Calculated properties

cesium neptunium vanadium chloride CsNpVCl$_6$ (P312, #149) by HSE06 → calculated least direct gap 3.81 eV
Tm2MoSbO8 (Cmmm) by HSE06 (remark: 4f levels left out) → calculated least direct gap 2.97 eV
ordered Ba$_{0.5}$Sr$_{0.5}$SO$_4$ (P$\bar{3}$m1, #164) by HSE06 → calculated least direct gap 6.78 eV, calculated band gap with spin-orbit coupling 6.78 eV
rubidium protactinium sulfide Rb$_2$Pa$_2$S$_5$ (Cmce, #64) by HSE06 → calculated least direct gap 0.77 eV
C$_9$H$_7$Mo$_2$N$_7$O$_6$ (P$\bar{1}$, #2) by HSE06 → calculated least direct gap 3.00 eV, calculated band gap with spin-orbit coupling 3.00 eV
C$_{10}$H$_{16}$O$_3$ (P2$_1$, #4) by HSE06 → calculated least direct gap 5.83 eV, calculated band gap with spin-orbit coupling 5.79 eV
sodium aluminum phosphide NaAlP (C2/m, #12) by HSE06 → calculated least direct gap 1.90 eV, calculated band gap with spin-orbit coupling 0.97 eV
Rb2HgSiTe4 (I-42m) by r2SCAN+rVV10 → calculated least direct gap 1.28 eV, calculated band gap with spin-orbit coupling 0.86 eV